Simulation summary

C11Na2V6 (space group Fmmm, no. 69) by DFT (r2SCAN) => V/N 11.0 A^3/atom